First-principles data

With r2SCAN, harmonic, we obtain for ZrNb$_5$C$_6$ [C2/m, no. 12] an upper-to-lower edge frequency ratio of the lowest phonon band gap (r2SCAN, 1 if no gap) of 1.9, a r2SCAN zero-point vibrational energy of 69.7 meV atom⁻¹ and a DFT (r2SCAN) vibrational entropy at T = 298 K of 217 J/(mol K).
Calculations on Al$_2$GeS [I$\bar{4}$2d, no. 122] (element: Al) with r2SCAN+rVV10, harmonic yield an upper-to-lower edge frequency ratio of the lowest phonon band gap (r2SCAN, 1 if no gap) of 1.12, a r2SCAN zero-point vibrational energy of 46.0 meV atom⁻¹, a DFT (r2SCAN) vibrational entropy at T = 298 K of 103.2 J/(mol K), a centroid of the Al-projected phonon DOS calculated with r2SCAN of 283 cm-1, a mean force constant of Al (r2SCAN) of 147 N/m and a 1D u$_{rms}$(Al) at 0 K (r2SCAN) of 0.0545 angstrom.
With r2SCAN+rVV10, harmonic, we obtain for Ga$_3$OCl$_5$ [P$\bar{1}$, no. 2] an upper-to-lower edge frequency ratio of the lowest phonon band gap (r2SCAN, 1 if no gap) of 1.07, a r2SCAN zero-point vibrational energy of 37.2 meV atom⁻¹ and a DFT (r2SCAN) vibrational entropy at T = 298 K of 333.0 J/(mol K).
With r2SCAN+rVV10, harmonic, we obtain for Ga$_4$As$_3$P [P$\bar{4}$3m, no. 215] an upper-to-lower edge frequency ratio of the lowest phonon band gap (r2SCAN, 1 if no gap) of 1.22, a r2SCAN zero-point vibrational energy of 37.2 meV atom⁻¹ and a DFT (r2SCAN) vibrational entropy at T = 298 K of 243.2 J/(mol K).